When SrCaMgAsBi in Cmc21 (on the lattice of SrCaMgAsSb) is calculated with DD-RSH-CAM, the theoretical direct gap E$_{g}$,dir is 1.348 eV.